## Ge1 O14 Ti3 Y4 in No. 166, Mg-for-Y substitution, Wyckoff 3a (0, 0, 0), at the chemical potential limit that most favors the defect
r2SCAN with HSE06 band edges results
defect formation energy at the valence band maximum (q = +2): 1.26 eV
defect formation energy at the valence band maximum (q = -1): 2.45 eV

## In1 S6 Sc1 Y2 in No. 146, Sm-for-Y substitution, Wyckoff 3a (0, 0, 0.5), at the chemical potential limit that most favors the defect
r2SCAN with HSE06 band edges results
defect formation energy at the valence band maximum (q = +2): -0.40 eV
defect formation energy at the valence band maximum (q = 0): 0.22 eV
defect formation energy at the valence band maximum (q = -2): 5.98 eV

## Si (silicon), interstitial As atom, at the allowed chemical potentials that minimize its formation energy
r2SCAN with HSE06 band edges results
defect formation energy at the valence band maximum (q = +1): 3.59 eV
defect formation energy at the valence band maximum (q = 0): 4.06 eV
defect formation energy at the valence band maximum (q = -1): 4.95 eV

## Hg1 Na2 O2 in No. 139, La-for-Hg substitution, at the allowed chemical potentials that minimize its formation energy
r2SCAN with HSE06 band edges results
remark: further charges may be stable
defect formation energy at the valence band maximum (q = -1): 5.84 eV

## ordered Mg0.5Zn0.5O in No. 26, Mg interstitial, at the allowed chemical potentials that minimize its formation energy
r2SCAN with HSE06 band edges results
remark: further charges may be stable
defect formation energy at the valence band maximum (q = +2): -2.43 eV

## monoclinic arsenic selenide, interstitial Ru atom, at the allowed chemical potentials that minimize its formation energy
r2SCAN+rVV10 with HSE06 band edges results
defect formation energy at the valence band maximum (q = +4): 1.41 eV
defect formation energy at the valence band maximum (q = +3): 1.06 eV
defect formation energy at the valence band maximum (q = +2): 0.68 eV
defect formation energy at the valence band maximum (q = +1): 1.54 eV
defect formation energy at the valence band maximum (q = -1): 3.73 eV
defect formation energy at the valence band maximum (q = -2): 5.03 eV

## Ba5 O21 Si8 in No. 15, O vacancy, Wyckoff site 8f, x = 0.2, y = 0.39, z = 0.65, optimal growth conditions for forming this defect
r2SCAN with HSE06 band edges results
remark: further charges may be stable; The perfect crystal gains by a distortion that a defect or a carrier set off in another calculation, so it is probably unstable at 0 K, and these numbers are for the undistorted form
defect formation energy at the valence band maximum (q = +2): -2.94 eV
defect formation energy at the valence band maximum (q = +1): -0.89 eV
defect formation energy at the valence band maximum (q = 0): 0.84 eV

## Sc3GaO6 in R-3, F on O's site, site 18f at 0.03 0.21 0.4, in the growth that favours it most
r2SCAN with HSE06 band edges results
defect formation energy at the valence band maximum (q = +1): -2.97 eV

## Rb2Pt(CN)4 (rubidium tetracyanoplatinate(II)) in No. 74, interstitial H atom, at the allowed chemical potentials that minimize its formation energy
r2SCAN with HSE06 band edges results
defect formation energy at the valence band maximum (q = +1): -0.55 eV
defect formation energy at the valence band maximum (q = 0): 1.59 eV
defect formation energy at the valence band maximum (q = -1): 4.56 eV

## K1 Li4 Nb1 O5 in No. 2, interstitial H atom, at the allowed chemical potentials that minimize its formation energy
r2SCAN with HSE06 band edges results
remark: further charges may be stable
defect formation energy at the valence band maximum (q = +1): -1.64 eV
defect formation energy at the valence band maximum (q = 0): 2.61 eV
defect formation energy at the valence band maximum (q = -1): 6.09 eV

## chalcopyrite BeGeAs2, Be vacancy, at the allowed chemical potentials that minimize its formation energy
r2SCAN with HSE06 band edges results
remark: further charges may be stable
defect formation energy at the valence band maximum (q = +2): 2.53 eV
defect formation energy at the valence band maximum (q = -1): 2.26 eV
defect formation energy at the valence band maximum (q = -2): 2.85 eV

## Ag3 Bi1 Cd2 O6 in No. 12, Ag on the Cd site, Δμ from equilibrium with the host's decomposition products
r2SCAN with HSE06 band edges results
defect formation energy at the valence band maximum (q = +1): 0.26 eV
defect formation energy at the valence band maximum (q = 0): 0.85 eV
defect formation energy at the valence band maximum (q = -1): 2.48 eV

## ordered W0.875Mo0.125Se2 in No. 187, Se on the W site, 3k position, fractional coordinates 0.83, 0.17, 0.5, growth optimized for forming this defect
r2SCAN+rVV10 with HSE06 band edges results
defect formation energy at the valence band maximum (q = +1): 2.85 eV
defect formation energy at the valence band maximum (q = 0): 2.91 eV
defect formation energy at the valence band maximum (q = -1): 3.72 eV
defect formation energy at the valence band maximum (q = -2): 5.11 eV

## sinnerite (Cu6As4S9), As vacancy, Wyckoff 1a (0.26, 0.75, 1.0), at the chemical potential limit that most favors the defect
r2SCAN with HSE06 band edges results
remark: further charges may be stable
defect formation energy at the valence band maximum (q = +1): 1.45 eV
defect formation energy at the valence band maximum (q = -1): 1.77 eV
defect formation energy at the valence band maximum (q = -3): 2.77 eV

## Sc2 Se2 Te1 in No. 71, Te interstitial, at the allowed chemical potentials that minimize its formation energy
r2SCAN+rVV10 with HSE06 band edges results
defect formation energy at the valence band maximum (q = +2): 1.39 eV
defect formation energy at the valence band maximum (q = +1): 1.08 eV
defect formation energy at the valence band maximum (q = 0): 0.95 eV
defect formation energy at the valence band maximum (q = -1): 2.12 eV
defect formation energy at the valence band maximum (q = -2): 3.44 eV

## Ge7 Si25 in No. 1, interstitial H atom, at the allowed chemical potentials that minimize its formation energy
r2SCAN with HSE06 band edges results
defect formation energy at the valence band maximum (q = +1): 1.63 eV
defect formation energy at the valence band maximum (q = 0): 2.61 eV
defect formation energy at the valence band maximum (q = -1): 2.88 eV

## C22H14 (pentacene) in No. 4, Si-for-C substitution, 2a position, fractional coordinates 0.45, 0.62, 0.85, equilibrated with the crystal's decomposition phases
r2SCAN+rVV10 with HSE06 band edges results
defect formation energy at the valence band maximum (q = 0): 2.48 eV
defect formation energy at the valence band maximum (q = -1): 5.37 eV

## PtF4 (platinum tetrafluoride) in No. 43, O-for-F substitution, 16b site (0.12, 0.09, 0.26), under growth conditions most favorable to the defect
r2SCAN with HSE06 band edges results
defect formation energy at the valence band maximum (q = +1): 0.36 eV
defect formation energy at the valence band maximum (q = 0): 0.86 eV
defect formation energy at the valence band maximum (q = -1): 3.58 eV

## hexagonal delafossite YCuO2, Dy-for-Y substitution, at the allowed chemical potentials that minimize its formation energy
r2SCAN with HSE06 band edges results
remark: further charges may be stable
defect formation energy at the valence band maximum (q = 0): 0.09 eV

## Ga2 Mg2 S4 Se1 in No. 164, interstitial H atom, at the allowed chemical potentials that minimize its formation energy
r2SCAN+rVV10 with HSE06 band edges results
defect formation energy at the valence band maximum (q = +1): 0.77 eV
defect formation energy at the valence band maximum (q = -1): 2.60 eV

## ordered ZnSnAs1.5P0.5 in No. 5, As on the P site, at the allowed chemical potentials that minimize its formation energy
r2SCAN+rVV10 with HSE06 band edges results
defect formation energy at the valence band maximum (q = 0): -0.01 eV

## LaSiP3 in P21/c, C on P's site, site 4e at 0.16 0.06 0.46, in the growth that favours it most
r2SCAN with HSE06 band edges results
remark: further charges may be stable
defect formation energy at the valence band maximum (q = 0): 2.00 eV
defect formation energy at the valence band maximum (q = -1): 2.65 eV

## β-mercuric sulfide, O-for-S substitution, at the allowed chemical potentials that minimize its formation energy
r2SCAN+rVV10 with HSE06 band edges results
defect formation energy at the valence band maximum (q = +2): 1.14 eV
defect formation energy at the valence band maximum (q = 0): 1.48 eV
defect formation energy at the valence band maximum (q = -1): 2.78 eV

## ordered Mg0.5Cd0.5Te in No. 8, Li-for-Mg substitution, Wyckoff 2a (0.25, 0, 0.75), at the chemical potential limit that most favors the defect
r2SCAN+rVV10 with HSE06 band edges results
defect formation energy at the valence band maximum (q = +1): 1.36 eV
defect formation energy at the valence band maximum (q = 0): 1.29 eV
defect formation energy at the valence band maximum (q = -1): 1.39 eV